Tl3VO4 [No. 217]
functional: r2SCAN+rVV10
net magnetic moment: 0.00 μB/formula unit

orthorhombic MgSiN2 [Pna21]
functional: HSE06
magnetic moment: 0.00 μB per formula unit

HfCoSi [No. 62]
functional: r2SCAN
magnetic moment per formula unit: 0.8 μB

MgV3O6 [No. 1]
functional: r2SCAN+U
total spin moment: 5.0 μB per formula unit

pyrochlore Pt2In2O7
functional: r2SCAN
net moment: 0.00 μB/formula unit

TiVMn2S8 [No. 2]
functional: BEEF-vdW
remark: another spin order may be lower
net magnetic moment: 6.93 μB per formula unit

BaCaHg4P4 [No. 119]
functional: r2SCAN
net moment per formula unit: 0.00 μB

PtNiF2 [No. 166]
functional: mBEEF
total magnetization per formula unit: 2.01 Bohr magnetons

V2Pd13 [No. 2]
functional: r2SCAN
net magnetic moment: 0.00 μB/formula unit

SrCuGe3 [No. 107]
functional: r2SCAN
total spin moment: 0.00 μB per formula unit

Ca2Mn2As2N [I4/mmm]
functional: r2SCAN
total spin moment: 0.00 μB/formula unit

KAu [No. 194]
functional: r2SCAN+rVV10
net magnetic moment: 0.00 μB per formula unit

PtFe6Ni7 [No. 123]
functional: HLE17
remark: another spin order may be lower
net magnetic moment: 20.99 μB per formula unit

Mn2As [No. 129]
functional: r2SCAN
remark: the magnetic order is undecided
magnetic moment: 0.00 μB/formula unit

Eu3Bi2 [No. 167]
functional: r2SCAN
remark: another spin order may be lower
net moment: 21.00 μB/formula unit

Cs2Cu2NiF6 [No. 12]
functional: r2SCAN+U
magnetic moment: 0.00 μB per formula unit

NiMnSi2O6 [No. 14]
functional: r2SCAN+U
total spin moment: 0.00 μB per formula unit

Ti5Nb5Mo2 [No. 12]
functional: r2SCAN
net magnetic moment: 0.00 μB per formula unit

Sr2RuSnO6 [I4/m]
functional: HSE03
remark: not the ground state
magnetic moment: 2.0 μB/formula unit

RbNbO3 [No. 160]
functional: r2SCAN
total magnetic moment: 0.00 μB per formula unit

PrAgSb2 [No. 129]
functional: r2SCAN
remark: other calculations of this phase find no net moment
magnetic moment: 2.04 μB/formula unit

Mg3FeRh8O16 [No. 8]
functional: PBE+U
remark: another spin order may be lower
magnetic moment per formula unit: 4.00 μB

Ga3SbAs2 [No. 44]
functional: r2SCAN+rVV10
magnetic moment per formula unit: 0.00 μB

TaNiGe [No. 62]
functional: r2SCAN
total moment μ_tot: 0.00 μB per formula unit